## glassy Hf29.2Zr4.8O62N4
r²SCAN results
remark: a learned potential made the glass
static relative permittivity εr: 20.226

## C4H10BaN8O6 [P-1]
r2SCAN+rVV10 results
barium 5p occupation number per atom: 6.0
DOS-weighted average of E − E_VBM over occupied Ba 5p states: -10.64 eV
carbon 2p occupation number per atom: 2.2
DOS-weighted average of E − E_VBM over occupied C 2p states: -6.18 eV
oxygen 2p occupation number per atom: 5.0
DOS-weighted average of E − E_VBM over occupied O 2p states: -4.15 eV

## LaY3Se6 [P2_1/m], at T = 300 K
r2SCAN+rVV10 results
lattice contribution to the thermal conductivity parallel to a: 1.9 W m-1 K-1
lattice thermal conductivity along the b axis: 3.5 W m-1 K-1
c-axis phonon thermal conductivity kph: 2.4 W m-1 K-1

## ordered RbHg1.5Zn0.5F6 [R-3m]
r²SCAN results
Hg 5d partial density of states at the Fermi level per eV per Hg atom: 0.46
Zn 3d partial density of states at the Fermi level per eV per Zn atom: 0.23
F 2p partial density of states at the Fermi level per eV per F atom: 0.25

## ordered MnCo2Si0.5Ge0.5 [P4/mmm], under biaxial strain of +2% in the (001) plane
MACE-MPA-0 (machine-learned potential) results
mean atomic volume: 12 Å3/atom

## LiIn2Se3I [Cm]
HSE results
theoretical energy gap: 2.3 eV

## HfCu4ZnAl2 [P4/mmm]
r²SCAN results
formation energy per atom: -0.2 eV atom⁻¹

## BaGe4O9 [P321], fluorine atom occupying an oxygen lattice site, 6g position, fractional coordinates 0.11, 0.79, 0.69, growth environment where the defect forms most readily
r2SCAN with HSE06 band edges results
formation energy in the +1 charge state with the Fermi level at the valence band maximum: -2.26 eV
formation energy in the -1 charge state with the Fermi level at the valence band maximum: 5.49 eV

## Zr5BN4 [I4/m], (001) face
r²SCAN results
surface energy per unit area: 1.6 J m-2

## CuAu2In4 [R-3m]
PET-OMat-S (machine-learned potential) results
lowest q = 0 optical phonon frequency ν_opt (minus sign if imaginary): 43.66 cm-1

## glassy Zn-Ge-Ga-O (cation ratio Zn:Ge:Ga = 65:25:10)
r2SCAN+rVV10 results
remark: a learned potential made the glass
density ρ: 5.14 g cm⁻³

## layered LiMoO2 [R-3m]
PBEsol+DMFT results
long-time d-shell moment in the paramagnet (maximum over sites): 0.136 Bohr magnetons
instantaneous d-shell moment (maximum over sites): 1.622 Bohr magnetons
m*/m_band: 1.162

## Ca3Al2 [C2/c]
r²SCAN results
imaginary dielectric function ε2 (interband only) at 0.5 eV: 35
imaginary dielectric function ε2 (interband only) at 0.75 eV: 35
imaginary dielectric function ε2 (interband only) at 1 eV: 31
imaginary dielectric function ε2 (interband only) at 1.25 eV: 42
imaginary dielectric function ε2 (interband only) at 1.5 eV: 25
imaginary dielectric function ε2 (interband only) at 2 eV: 12

## Mg2Ag5 [C2/c], (201) face
r²SCAN results
vacuum work function: 4.3 eV

## MgTaRu2 [Fm-3m]
GGA-PBEsol results
room-temperature resistivity: 14 μΩ·cm

## YAu5 [F-43m]
r²SCAN results
Y 4d partial density of states at the Fermi level per eV per Y atom: 1.05
Au 5d partial density of states at the Fermi level per eV per Au atom: 0.12

## Fe2CoNiPd4P4 [I-42m]
PET-OMat-S (machine-learned potential) results
bulk modulus: 180 GPa

## Tl2PbMo2O8 [R-3m]
HSE03 results
theoretical minimum direct band gap: 4.105 eV

## cubic RuAl(110)/CsCl-type PrHg(110)
r2SCAN+rVV10 results
work of separation: 2.90 J m-2
shortest distance across the interface: 2.59 Å
contact potential difference Φ(film) − Φ(substrate): 1.35 eV

## PdAu2O4 [P4/ncc]
r²SCAN results
reflectance at a wavelength of 450 nm: 34 %
reflectance at a wavelength of 550 nm: 32 %
reflectance at a wavelength of 633 nm: 32 %
reflectance at a wavelength of 650 nm: 33 %

## Co8GeSi2 [Immm]
r²SCAN results
mean atomic volume: 11 Å3/atom

## AgBiOS [Pcca]
r2SCAN shifted to the HSE06 gap results
refractive index na at 589 nm: 3.29
refractive index nb at 589 nm: 3.14
index of refraction along c at a wavelength of 589 nm: 3.33

## BaSrGeSe4 [P21/m]
r2SCAN+rVV10 results
DOS-weighted average of E − E_VBM over occupied Se 4p states: -1.90 eV

## VWO5 [Cm]
PET-OMat-S (machine-learned potential) results
lowest q = 0 optical phonon frequency ν_opt (minus sign if imaginary): 92.25 cm-1

## Pd3Al [P4/mbm]
vdW-DF3-opt2 results
electronic DOS in a window of about ±0.4 eV centered on the Fermi energy: 0.616 states/eV per atom

## LaFe2Si2 [I4/mmm]
r²SCAN results
La 5d partial density of states at the Fermi level per eV per La atom: 0.50
La 4f partial density of states at the Fermi level per eV per La atom: 0.061
Fe 3d partial density of states at the Fermi level per eV per Fe atom: 0.79
Si 3p partial density of states at the Fermi level per eV per Si atom: 0.15

## PO2 [P21/m]
r2SCAN with spin–orbit coupling results
VB spin splitting: 0.00 meV
α (VB spin splitting): 0.00 eV Å
spin-splitting energy ΔE (CB): 0.00 meV
linear spin-splitting coefficient of the conduction band: 0.00 eV Å

## Ga2AlPAs2 [Imm2], (010) face, 5.9 Å thick
HSE results
surface energy per unit area: 0.7 J m-2

## In3P2As [P1], sulfur atom occupying a phosphorus lattice site (site 1 of 3), site fraction 1/12
GGA-PBEsol results
remark: doubtful
energy of substitution: -0.3 eV

## FrHgSn [Cm]
r²SCAN results
Sn–Sn nearest-neighbor distance: 2.92 Å
shortest Hg–Sn distance: 2.96 Å
shortest Fr–Hg distance: 3.86 Å
shortest Fr–Sn distance: 3.89 Å

## GaSCl [Pmn2_1], at T = 300 K
r2SCAN+rVV10 results
median mean free path of heat carriers: 13 nm
median velocity of the phonons responsible for heat conduction: 2.0 km s⁻¹
median relaxation time of heat-carrying phonons: 6.2 ps

## Pb2CdUO8 [Pmmm]
r²SCAN results
theoretical energy gap: 0.5 eV